compound & symmetry & functional & remark & net moment per formula unit [μB] \\
\hline
SrBiO2Cl & Cmcm & r2SCAN+rVV10 & - & 0.00 \\
MgHf2N2 & P-3m1 & r2SCAN & - & 0.00 \\
LuHfPt2Pb & P42/mnm & r2SCAN & - & 0.00 \\
Ba2AgNiSb2 & P-6m2 & PBEsol+SOC & - & 0.25 \\
Ca3FeScSi3O12 & Ia-3 & r2SCAN+U & - & 0.00 \\
YVPt6 & P4/mmm & r2SCAN & - & 0.00 \\
AgScSe2 & P-3m1 & HSEsol & - & 0.00 \\
gadolinium gallium garnet & Ia-3d & HSE06 & the magnetic order is undecided & 0.00 \\
Heusler Pd2MnGe & - & r2SCAN & - & 4.34 \\
Zr3Co39Ga38 & P4/m & r2SCAN & the magnetic order is undecided & 6.41 \\
CsRbSn2P2 & P3m1 & r2SCAN & - & 0.00 \\
La2CdSe4 & I-42d & r2SCAN+rVV10 & - & 0.00 \\